DFT results

| formula | symmetry | theory | remark | result |
|---|---|---|---|---|
| Os7U4B6 | #229 | r²SCAN | - | maximum local magnetic moment 0.75 Bohr magnetons; magnetisation μ0M 0.13 T; magnitude of the spin polarization at the Fermi level 27 %; energy of the lowest non-ferromagnetic order relative to the ferromagnetic state 39 meV per magnetic atom |
| TiSi2(001) [Fddd]/triclinic In4Sn3O12(001) stack | - | r2SCAN+rVV10 | this method failed a lab check: work of separation | ideal work of separation (W_sep) 2.29 J m-2 |
| double perovskite RuLa2LiO6 | - | r²SCAN | - | Li rms displacement from equilibrium along a, ⟨u_a²⟩^(1/2), at 298 K 0.119 Å; rms displacement u_rms of Li along [010] at T = 298 K 0.121 Å; root-mean-square displacement of lithium along the c axis at 298 K 0.111 Å; La rms displacement from equilibrium along a, ⟨u_a²⟩^(1/2), at 298 K 0.080 Å; rms displacement u_rms of La along [010] at T = 298 K 0.083 Å; root-mean-square displacement of lanthanum along the c axis at 298 K 0.075 Å |
| C19H12N2O2 | #20 | r2SCAN+rVV10 | - | O-site Vzz -16.5 ×10²¹ V/m²; oxygen electric field gradient (EFG) asymmetry parameter 0.11; magnitude of the O quadrupole coupling constant 10.2 MHz; highest NQR transition frequency for O 3.05 MHz |
| CaMgZnF6 | P-31c | r²SCAN | - | root-mean-square displacement of calcium along the c axis at 298 K 0.080 Å; 298 K rms displacement ⟨u_⊥c²⟩^(1/2) of calcium atoms 0.092 Å; root-mean-square displacement of magnesium along the c axis at 298 K 0.099 Å; 298 K rms displacement ⟨u_⊥c²⟩^(1/2) of magnesium atoms 0.083 Å; root-mean-square displacement of zinc along the c axis at 298 K 0.104 Å; 298 K rms displacement ⟨u_⊥c²⟩^(1/2) of zinc atoms 0.083 Å |
| NbSc4N5 | #71 | r²SCAN | - | modulus of rigidity 179 GPa; E 430 GPa; Poisson's ratio 0.20; density 5.12 g/cm³; bulk modulus 237 GPa; universal anisotropy factor AU 0.01 |
| ScHfZr2N | P4/mmm | r²SCAN | - | C11 193 GPa; C12 94.5 GPa; C13 93.4 GPa; C33 231 GPa; C44 83.8 GPa; C66 78.7 GPa |
| NaNb3O8 | Ibam | r2SCAN shifted to the HSE06 gap | - | direct absorption onset at α = 1 μm⁻¹ 3.94 eV; computed blueshift of the absorption onset from the bandgap 0.15 eV; direct absorption onset at α = 10 μm⁻¹ 4.61 eV; direct optical absorption coefficient α at λ = 589 nm 0.00 per μm; ideal solar conversion efficiency of a 0.5 micron thick PV cell without phonon-assisted absorption 0.1 % |